Calculated properties

When VFe4Ga3 (Fmmm) is calculated with r2SCAN meta-GGA, the DOS at the Fermi level is 0.39 per eV per atom.
When Be2SrAs2 (P-3m1) is calculated with DFT-LDA, the calculated VBM–CBM gap is 0.53 eV.
We ran r2SCAN meta-GGA on La(SeO3)2 (C2/c) and found that its ⟨q_Bader⟩(La) is 2.32 e, its ⟨q_Bader⟩(Se) is 2.20 e and its ⟨q_Bader⟩(O) is -1.12 e.
When AlFe2Pt3 (P4/mmm) is calculated with r2SCAN meta-GGA (remark: the magnetic order is undecided), the maximum local magnetic moment is 3.30 μ_B, the magnetisation μ_0M is 0.00 T, the magnitude of the spin polarization at the Fermi level is 0.00 % and the min(E_non-FM) − E_FM is -1 meV per magnetic atom.